Computed values

Compound & Space group & Theory & Result \\
\hline
CaIrNiSi2 & I-4m2 & DFT (LDA) & unit-cell volume (10 atoms) 153.8 Å³; volume per atom 15.38 Å³ \\
Ta8PdPt & P-1 & EAM (force field) & unit-cell volume (10 atoms) 178.4 Å³ \\